Computed values

Within r²SCAN, Zr₂Si (I4/mcm) is found to have an axial thermal expansivity (1/a)(da/dT) at 300 K of 4.8 10⁻⁶/K, an α_b (300 K) of 4.8 10⁻⁶/K and a lattice thermal expansion coefficient (1/c)(dc/dT) at 300 K of 11.6 10⁻⁶/K.
TiZrN₂ (P4/mmm) was studied in r²SCAN, where its axial thermal expansivity (1/a)(da/dT) at 300 K equals 8.8 10⁻⁶/K, its α_b (300 K) equals 8.8 10⁻⁶/K and its lattice thermal expansion coefficient (1/c)(dc/dT) at 300 K equals 7.3 10⁻⁶/K.
UFe4Al8 (I4/mmm) was studied in r²SCAN, where its axial thermal expansivity (1/a)(da/dT) at 300 K equals 10.8 10⁻⁶/K, its α_b (300 K) equals 10.8 10⁻⁶/K and its lattice thermal expansion coefficient (1/c)(dc/dT) at 300 K equals 11.3 10⁻⁶/K.
Within r2SCAN+rVV10, CdMgTe₂ (R3m) is found to have an axial thermal expansivity (1/a)(da/dT) at 300 K of 5.1 10⁻⁶/K, an α_b (300 K) of 5.1 10⁻⁶/K and a lattice thermal expansion coefficient (1/c)(dc/dT) at 300 K of 4.4 10⁻⁶/K.
Within r²SCAN, Hf₃CeO₈ (P1) is found to have an axial thermal expansivity (1/a)(da/dT) at 300 K of 6.3 10⁻⁶/K, an α_b (300 K) of 7.3 10⁻⁶/K and a lattice thermal expansion coefficient (1/c)(dc/dT) at 300 K of 8.9 10⁻⁶/K.